Br2O5 (P2_1/c); r²SCAN+rVV10; unit cell volume (28 atoms): 440.2 Å³